First-principles data

Be2GeSiN4 in I-4 was studied in r2SCAN, harmonic, where its lowest optical phonon at Γ (negative if imaginary) by r2SCAN equals 339 cm⁻¹, its highest phonon at Γ without the LO shift by r2SCAN equals 853 cm⁻¹, its lowest phonon among the waves that double the cell (negative if imaginary) by r2SCAN equals 194 cm⁻¹, its most imaginary phonon (negative, or 0 if there is none) by r2SCAN equals 0 cm⁻¹, its top of the phonon spectrum by r2SCAN equals 1022 cm⁻¹ and its mean phonon frequency by r2SCAN equals 589 cm⁻¹.
Within r2SCAN, harmonic, BeThN2 in P21/m is found to have a lowest optical phonon at Γ (negative if imaginary) by r2SCAN of -136 cm⁻¹, a highest phonon at Γ without the LO shift by r2SCAN of 1028 cm⁻¹, a lowest phonon among the waves that double the cell (negative if imaginary) by r2SCAN of -130 cm⁻¹, a most imaginary phonon (negative, or 0 if there is none) by r2SCAN of -136 cm⁻¹ and a top of the phonon spectrum by r2SCAN of 1085 cm⁻¹.
Li3UN3 in Pm-3m was studied in r2SCAN, harmonic, where its lowest optical phonon at Γ (negative if imaginary) by r2SCAN equals 209 cm⁻¹, its highest phonon at Γ without the LO shift by r2SCAN equals 542 cm⁻¹, its lowest phonon among the waves that double the cell (negative if imaginary) by r2SCAN equals 89 cm⁻¹, its most imaginary phonon (negative, or 0 if there is none) by r2SCAN equals 0 cm⁻¹, its top of the phonon spectrum by r2SCAN equals 824 cm⁻¹ and its mean phonon frequency by r2SCAN equals 348 cm⁻¹.
Within r2SCAN+D4, harmonic, SiSe in Cmc21 is found to have a lowest optical phonon at Γ (negative if imaginary) by r2SCAN of 58 cm⁻¹, a highest phonon at Γ without the LO shift by r2SCAN of 525 cm⁻¹, a lowest phonon among the waves that double the cell (negative if imaginary) by r2SCAN of 15 cm⁻¹, a most imaginary phonon (negative, or 0 if there is none) by r2SCAN of 0 cm⁻¹, a top of the phonon spectrum by r2SCAN of 526 cm⁻¹ and a mean phonon frequency by r2SCAN of 245 cm⁻¹.
Within r2SCAN, harmonic, Rb4Ge9 in I4mm is found to have a lowest optical phonon at Γ (negative if imaginary) by r2SCAN of -17 cm⁻¹, a highest phonon at Γ without the LO shift by r2SCAN of 244 cm⁻¹, a lowest phonon among the waves that double the cell (negative if imaginary) by r2SCAN of -26 cm⁻¹, a most imaginary phonon (negative, or 0 if there is none) by r2SCAN of -26 cm⁻¹ and a top of the phonon spectrum by r2SCAN of 245 cm⁻¹.